First-principles data

Crystal & Symmetry & Case & Theory & Theoretical lowest direct band-gap energy E$_{dir}$ [eV] \\
\hline
hexagonal HfK$_{2}$H$_{6}$ & P$\bar{6}$2m & +1.5% biaxial strain in the (0001) plane, other dimensions held & WC & 3.961 \\